| crystal | symmetry | functional | remark | result |
|---|---|---|---|---|
| PbTiSiO5 | C2/c, #15 | HSE06 | - | net moment per formula unit 0.00 μB |
| MoPoO4(SeO3) | P3m1, #156 | r2SCAN+D4 | - | magnetic moment per formula unit 0.00 μB |
| GdCu2P2 | I4/mmm, #139 | r²SCAN | another spin order may be lower | net moment per formula unit 6.99 μB |
| ScCuBe4 | P-6m2, #187 | r²SCAN | - | total spin moment 0.00 μB per formula unit |
| Ni3CuGa3Al | R3, #146 | r²SCAN | - | net moment per formula unit 0.00 μB |
| VPt4 | I4/m, #87 | GGA-PBEsol | - | total magnetic moment 0.00 μB/formula unit |
| Cr4SiSe8 | F-43m | r²SCAN | - | magnetic moment per formula unit 0.00 μB |
| La3Mg2Ag | P4/mmm, #123 | r²SCAN | - | total magnetic moment 0.25 μB/formula unit |
| RuRh4Ni5 | P3m1, #156 | LDA | another spin order may be lower | total magnetic moment per formula unit 3.42 μB |
| Hf3NbFe8 | P3m1 | r²SCAN | - | magnetic moment 15.28 μB/formula unit |
| CeIrAl4Ge2 | P4/mmm, #123 | r²SCAN | another spin order may be lower | total magnetization 1.13 μB per formula unit |
| MnRuBi2P2 | Pm | HSE06 | another spin order may be lower | total magnetic moment 3.64 μB/formula unit |
| CsCu3O2 | P-3m1, #164 | r2SCAN+rVV10 | - | magnetic moment 0.00 μB/formula unit |
| K2GeBr4Cl2 | I4/mmm | r2SCAN+rVV10 | - | magnetic moment per formula unit 0.00 μB |
| Li2WO3(TeO3) | R3 | r2SCAN+rVV10 | - | net magnetic moment 0.00 μB/formula unit |
| PaCO | C2/m, #12 | r²SCAN | - | magnetic moment 0.00 μB/formula unit |